* HfTaNbWSi2 [Cm]: r2SCAN+D3(BJ)-ATM unit-cell volume (Z = 2) 192.6 Å³
* MgGa₂Te₃Se [P1]: r2SCAN+rVV10 unit-cell volume 211.4 Å³, number of atoms in the cell 7
* ScInAlN₃ [Imm2]: rSCAN unit-cell volume 129.9 Å³, number of atoms in the cell 12
* Mg₂MnSnO₆ [R3]: r²SCAN unit-cell volume (hexagonal axes, 30 atoms) 312.9 Å³
* Sr₃CdPtO₆ [R3̄c]: PET-OMat-S (machine-learned potential) unit-cell volume (hexagonal axes) 971.5 Å³, number of formula units Z 6, volume per atom 14.72 Å³
* SrCaSn₂O₆ [P4/mmm]: r²SCAN unit-cell volume 132.4 Å³, number of atoms in the cell 10
* MgBeZn₂Se₄ [Ama2]: HSE06 unit-cell volume (32 atoms) 709.6 Å³
* chalcopyrite silver indium telluride: r2SCAN+rVV10 unit-cell volume 535.0 Å³, number of atoms in the cell 16